Calculated properties

Calculations on C4H12BKO12Sr [P1] with r2SCAN and r2SCAN+rVV10 yield a highest LO frequency of the IR-active modes of 3762 1/cm.

Calculations on AuO2Rb [Cmcm] with DFT (r2SCAN) yield a highest LO frequency of the IR-active modes of 673 1/cm.

With r2SCAN and HSE06, we obtain for tetragonal F4LiYb a highest LO frequency of the IR-active modes of 583 1/cm.